First-principles data

Ag2CaSiSSe3 (Cm) by HSE06 => calculated smallest direct gap 2.537 eV
C10H8Br2Fe (P21), at 4 GPa by HSE06+D3(BJ) => calculated smallest direct gap 4.969 eV
tetragonal AlCu2Se4Tl (I-4, No. 82) by r²SCAN (remark: doubtful: the gap is so narrow that the bands may be crossed or inverted) => calculated smallest direct gap 0.047 eV
monoclinic CdPbS2Sn4Te4 (Cm, No. 8) by HSE06 => calculated smallest direct gap 0.771 eV